{"formula": "cesium calcium nickel fluoride Cs₅CaNi₄F₁₅", "sg": "P6₃/mmc, hexagonal", "xc": "DFT-HSE06", "theoretical energy gap [eV]": 6.33}
{"formula": "Eu-Ag compound EuAg₂", "sg": "Imma, orthorhombic", "xc": "DFT-r2SCAN", "L*": 84, "CIELAB a*": -1, "b* value": 3, "chroma C*": 4}